OCl2 (I41/amd)
functional: r2SCAN+D3(BJ)
volume of the conventional unit cell (24 atoms): 509.0 Å³

LiSr2PdH5 (Pmmm, orthorhombic)
functional: r2SCAN
volume of the conventional unit cell: 112.5 Å³
number of formula units Z: 1
volume per atom: 12.50 Å³

Ga3AlNSb3 (R3m, rhombohedral)
functional: PBEsol
volume of the conventional unit cell (hexagonal axes): 580.6 Å³
number of atoms in the cell: 24

TiTaO4 (Cmmm)
functional: r2SCAN+rVV10
volume of the conventional unit cell (12 atoms): 133.7 Å³
volume per atom: 11.14 Å³

CsK2Br3 (P-3m1, trigonal)
functional: SevenNet-l3i5 (machine-learned potential)
volume of the conventional unit cell: 251.1 Å³
number of formula units Z: 1

Mn2PdAu (I4/mmm, tetragonal)
functional: r2SCAN
volume of the conventional unit cell (8 atoms): 124.8 Å³
volume per atom: 15.60 Å³

MnNiAgGe (F-43m, cubic)
functional: AM05
volume of the conventional unit cell: 220.6 Å³
number of atoms in the cell: 16

Cu10SnGe (C2/m, monoclinic)
functional: LDA
volume of the conventional unit cell: 290.2 Å³
number of formula units Z: 2

MnP-type chromium phosphide
functional: PBEsol
volume of the conventional unit cell (8 atoms): 93.82 Å³

Pd8CuAu (Cmmm, orthorhombic)
functional: PET-OMAD-S (machine-learned potential)
volume of the conventional unit cell (Z = 2): 289.7 Å³

Cd2BiSbO6 (R-3, rhombohedral)
functional: PBEsol+U+D3(BJ)
volume of the conventional unit cell (hexagonal axes, 30 atoms): 402.9 Å³

EuAlTeO6 (P312, trigonal)
functional: r2SCAN
volume of the conventional unit cell: 110.3 Å³
number of atoms in the cell: 9

Cu4In (P-6m2, hexagonal)
functional: PBE
volume of the conventional unit cell (Z = 2): 144.3 Å³

CsLiSnBr6 (P312, trigonal)
functional: HSE06
volume of the conventional unit cell: 349.1 Å³
number of atoms in the cell: 9

GeSc2Se2Te2 (R3m, rhombohedral)
functional: rev-vdW-DF2
volume of the conventional unit cell (hexagonal axes): 569.5 Å³
number of atoms in the cell: 21

TiNbCo5Pt (Pmm2, orthorhombic)
functional: PET-OMat-S (machine-learned potential)
volume of the conventional unit cell (8 atoms): 99.58 Å³

Nd6Co2Sn (Immm, orthorhombic)
functional: PBE
volume of the conventional unit cell (Z = 4): 1003 Å³

NaInTe2 (I4/mcm, tetragonal)
functional: HSE06
volume of the conventional unit cell: 505.3 Å³
number of formula units Z: 4
volume per atom: 31.58 Å³

TmB13C (Ima2, orthorhombic)
functional: r2SCAN
volume of the conventional unit cell: 465.0 Å³
number of formula units Z: 4
volume per atom: 7.750 Å³

CdBeTe2 (Pna2_1, orthorhombic)
functional: r2SCAN+rVV10
volume of the conventional unit cell: 445.9 Å³
number of formula units Z: 4

VSe2 (C2/m)
functional: r2SCAN+rVV10
volume of the conventional unit cell: 123.4 Å³
number of formula units Z: 2

thallium(I) sulfide (Tl2S) (P31m, trigonal)
functional: rev-vdW-DF2
volume of the conventional unit cell (Z = 3): 270.4 Å³

K3In2 (P4_132, cubic)
functional: r2SCAN
volume of the conventional unit cell: 779.2 Å³
number of formula units Z: 4

Ni3AuCu2In2 (Amm2)
functional: r2SCAN
volume of the conventional unit cell: 224.2 Å³
number of formula units Z: 2
volume per atom: 14.01 Å³